[r2SCAN] Y₂ZrFe₉ [R3̄m]: energy of formation = 0.01 eV per atom